1. (10-10)-oriented Li3SmBi2 surface [#164], d_slab = 4.1 Å: LDA+U net moment 1.02 μB/atom